Compound	Symmetry	Case	Functional	Remark	Result
4H-carborundum	-	P_Si-Ti_Si complex	HSE06	-	net spin moment at charge +1 0 μB; net spin moment at charge 0 1 μB
zinc-blende GaAs	F-43m	Te on As's site	HSE06	-	net spin moment at charge +1 0 μB
baddeleyite (zirconium(IV) oxide)	-	Ga_Zr-Si_Zr complex	HSE06	the host may rearrange around Ga_Zr–Si_Zr(+2); a level of Ga_Zr–Si_Zr may be missing; another spin is within 0.1 eV	net spin moment at charge +2 3 μB
rutile tin(IV) oxide	-	Ga_Sn-Ta_Sn complex	HSE06	-	net spin moment at charge +1 1 μB; net spin moment at charge 0 0 μB